First-principles data

Formula, Symmetry, Method, Result
Pd2InSb, P-6m2, DFT-r2SCAN, hull distance 32 meV atom⁻¹; atomization energy per atom 3.77 eV atom⁻¹; DOS at EF 0.47 per eV per atom; unrenormalized Sommerfeld coefficient γ0 4.40 mJ/(mol K²); mass per unit volume 9.23 g/cm³; formation enthalpy with spin-orbit coupling -0.475 eV atom⁻¹
Zr3TaNi2, Fmm2, DFT-r2SCAN, hull distance 50 meV atom⁻¹; atomization energy per atom 5.98 eV atom⁻¹; DOS at EF 0.81 per eV per atom; unrenormalized Sommerfeld coefficient γ0 11.40 mJ/(mol K²); mass per unit volume 9.08 g/cm³; formation enthalpy with spin-orbit coupling -0.258 eV atom⁻¹
Sc₃Ni₇Ga₂, R3̄m, DFT-r2SCAN, hull distance 34 meV atom⁻¹; atomization energy per atom 4.70 eV atom⁻¹; DOS at EF 0.69 per eV per atom; unrenormalized Sommerfeld coefficient γ0 19.4 mJ/(mol K²); mass per unit volume 6.99 g/cm³
CaLa₃Y₃Se₈, R3̄m, r2SCAN+rVV10, hull distance 19 meV atom⁻¹; atomization energy per atom 5.53 eV atom⁻¹; DOS at EF 0.27 per eV per atom; unrenormalized Sommerfeld coefficient γ0 9.4 mJ/(mol K²); mass per unit volume 5.51 g/cm³
ScMgPtCu, F4̄3m, DFT-r2SCAN, hull distance 25 meV atom⁻¹; atomization energy per atom 4.54 eV atom⁻¹; DOS at EF 0.53 per eV per atom; unrenormalized Sommerfeld coefficient γ0 4.96 mJ/(mol K²); mass per unit volume 8.34 g/cm³; formation enthalpy with spin-orbit coupling -0.697 eV atom⁻¹
K₃Li₂GaF₉, P3̄m1, DFT-r2SCAN, hull distance 30 meV atom⁻¹; atomization energy per atom 3.98 eV atom⁻¹; DOS at EF 0.20 per eV per atom; unrenormalized Sommerfeld coefficient γ0 7.0 mJ/(mol K²); mass per unit volume 3.31 g/cm³
Ti₂VCu, P4/mmm, DFT-r2SCAN, hull distance 38 meV atom⁻¹; atomization energy per atom 4.53 eV atom⁻¹; DOS at EF 0.75 per eV per atom; unrenormalized Sommerfeld coefficient γ0 7.08 mJ/(mol K²); mass per unit volume 5.77 g/cm³
Ca₂Pd₄Sn₃Sb, P4̄m2, DFT-r2SCAN, hull distance 65 meV atom⁻¹; atomization energy per atom 3.98 eV atom⁻¹; DOS at EF 0.42 per eV per atom; unrenormalized Sommerfeld coefficient γ0 9.9 mJ/(mol K²); mass per unit volume 7.25 g/cm³; formation enthalpy with spin-orbit coupling -0.688 eV atom⁻¹
La₂Co₂Al, C2/c, DFT-r2SCAN, hull distance 117 meV atom⁻¹; atomization energy per atom 4.31 eV atom⁻¹; DOS at EF 0.69 per eV per atom; unrenormalized Sommerfeld coefficient γ0 8.15 mJ/(mol K²); mass per unit volume 6.73 g/cm³
VIr₂Pt, Ama2, DFT-r2SCAN, hull distance 44 meV atom⁻¹; atomization energy per atom 6.65 eV atom⁻¹; DOS at EF 0.63 per eV per atom; unrenormalized Sommerfeld coefficient γ0 5.96 mJ/(mol K²); mass per unit volume 18.67 g/cm³; formation enthalpy with spin-orbit coupling -0.493 eV atom⁻¹
Ag₇PbF₁₂, Cm, DFT-r2SCAN, hull distance 34 meV atom⁻¹; atomization energy per atom 3.10 eV atom⁻¹; DOS at EF 0.24 per eV per atom; unrenormalized Sommerfeld coefficient γ0 11.2 mJ/(mol K²); mass per unit volume 6.46 g/cm³; formation enthalpy with spin-orbit coupling -1.404 eV atom⁻¹
Nb₄RhPt₃, P4/mmm, DFT-r2SCAN, hull distance 20 meV atom⁻¹; atomization energy per atom 6.67 eV atom⁻¹; DOS at EF 0.66 per eV per atom; unrenormalized Sommerfeld coefficient γ0 12.56 mJ/(mol K²); mass per unit volume 13.73 g/cm³; formation enthalpy with spin-orbit coupling -0.640 eV atom⁻¹